DFT results

Formula & Space group & Method & Result \\
\hline
Ga1 Ge2 Si15 Te2 & Cmc21 & r2SCAN+D4 & unit cell volume 3582 Å³; number of atoms in the cell 160 \\
hexagonal HfB2 & - & SCAN & unit cell volume 29.21 Å³; number of atoms in the cell 3 \\
Zr2CN & P4/mmm & r2SCAN & unit cell volume (4 atoms) 50.20 Å³; volume per atom 12.55 Å³ \\
Ba2 La1 O6 Ru1 & P-1 & r2SCAN & unit cell volume 156.8 Å³; number of formula units Z 1 \\
NaCl-type VH & - & PBEsol & unit cell volume (8 atoms) 59.29 Å³; volume per atom 7.411 Å³ \\
Bi1 Sb1 Se3 & Cm & r2SCAN+D3(BJ) & unit cell volume (30 atoms) 857.5 Å³ \\
Br1 Cl1 Li2 & Amm2 & PBEsol & unit cell volume 155.9 Å³; number of atoms in the cell 8 \\
GeIrS & P21/c & PBE & unit cell volume 203.4 Å³; number of formula units Z 4; volume per atom 16.95 Å³ \\
Li2BaGe & Pmmn & r2SCAN+rVV10 & unit cell volume (8 atoms) 197.7 Å³; volume per atom 24.71 Å³ \\
Co6 La1 Sn6 & P6/mmm & r2SCAN & unit cell volume (Z = 1) 225.8 Å³ \\
C3 Ga4 & R-3m & HSE06 & unit cell volume (hexagonal axes, Z = 3) 258.9 Å³ \\
Cu3 F8 Na1 & P-1 & r2SCAN & unit cell volume 138.7 Å³; number of atoms in the cell 12 \\
As4 Ba2 Hf1 Zr1 & P4mm & MACE-MPA-0 (machine-learned potential) & unit cell volume 251.2 Å³; number of atoms in the cell 8 \\
Na1 O4 Os1 Rb1 & I-4 & optPBE-vdW & unit cell volume (Z = 2) 299.3 Å³ \\
Cu4 Pt3 & R3 & MACE-MPA-0 (machine-learned potential) & unit cell volume (hexagonal axes, 21 atoms) 288.2 Å³ \\
L12 TiPd3 & - & EAM (force field) & unit cell volume 62.91 Å³; number of atoms in the cell 4 \\
B1 Hg3 O7 P1 & Pna21 & r2SCAN & unit cell volume 652.3 Å³; number of formula units Z 4 \\
Ni8 W1 & I4/mmm & HISS & unit cell volume 193.7 Å³; number of atoms in the cell 18 \\
C3 N6 Sc2 & R-3c & r2SCAN & unit cell volume (hexagonal axes, 66 atoms) 890.4 Å³ \\
As3 In4 P1 & Pmm2 & PET-MAD-S 1.6 (machine-learned potential) & unit cell volume 221.8 Å³; number of atoms in the cell 8 \\
chalcopyrite AgInTe2 & - & PBE & unit cell volume (16 atoms) 560.3 Å³ \\
Na2 Nb2 Se3 Te1 & P3m1 & r2SCAN & unit cell volume 172.6 Å³; number of formula units Z 1; volume per atom 21.57 Å³ \\
Ag4 Ga1 La2 Pb1 & R-3m & PET-OMat-S (machine-learned potential) & unit cell volume (hexagonal axes, Z = 3) 567.6 Å³ \\
Mo1 Nb1 Ta1 & I4mm & RPBE & unit cell volume 105.5 Å³; number of atoms in the cell 6 \\
Bi1 Ga2 P1 & I-42d & HSE06 & unit cell volume (16 atoms) 406.4 Å³ \\
Br1 Cl6 Cu1 Fr2 & I4/mmm & r2SCAN+rVV10 & unit cell volume (20 atoms) 600.4 Å³ \\
Ca6 Hf1 O8 & Fm-3m & HSE06 & unit cell volume 867.6 Å³; number of atoms in the cell 60 \\
Br8 I4 K3 Rb1 Te2 & Pm & HSE06 & unit cell volume 717.5 Å³; number of atoms in the cell 18 \\
B2 Fe5 Y1 & Immm & r2SCAN & unit cell volume 188.3 Å³; number of formula units Z 2; volume per atom 11.77 Å³ \\
Ge1 S2 Sn1 Te2 & Pm & PBE+D3(BJ) & unit cell volume (6 atoms) 150.3 Å³; volume per atom 25.04 Å³ \\
Hg3SeTe2 & C2 & r2SCAN & unit cell volume (12 atoms) 376.2 Å³ \\
Co1 Si1 Ta4 & I422 & PBEsol & unit cell volume (Z = 2) 185.6 Å³; volume per atom 15.47 Å³ \\